* F interstitial at the NiSi(100)/Si(111) interface, 1.3×10¹⁴ atoms/cm²: r2SCAN meta-GGA (remark: another sort of site lies lower; the contact is strongly strained; an idealized interface; this method failed its lab check) energy difference, interstitial in the Si interior minus principal interface site 1.29 eV, energy change on moving from the main interface site to an interstitial site in the interface 0.00 eV, substitutional impurity energy in the first atomic plane of silicon, referenced to the principal interfacial site -0.33 eV, dopant energy on the Ni sublattice deep inside NiSi, relative to the primary interface site 2.35 eV, interstitial energy in the NiSi interior with respect to the main interface site 2.81 eV, dopant energy on the Si sublattice deep inside NiSi, relative to the primary interface site 2.33 eV
* B_Ge or B_Si at the Si<sub>0.5</sub>Ge<sub>0.5</sub>/Si(110) interface, 1.19×10¹⁴ atoms/cm²: r2SCAN meta-GGA (remark: the alloy is an ordered stand-in) energy for Ge-site substitution in the second Si<sub>0.5</sub>Ge<sub>0.5</sub> atomic layer with respect to the main interfacial site 0.01 eV, dopant energy on the Ge sublattice deep inside Si<sub>0.5</sub>Ge<sub>0.5</sub>, relative to the primary interface site -0.08 eV, dopant energy on the Si sublattice deep inside Si<sub>0.5</sub>Ge<sub>0.5</sub>, relative to the primary interface site -0.06 eV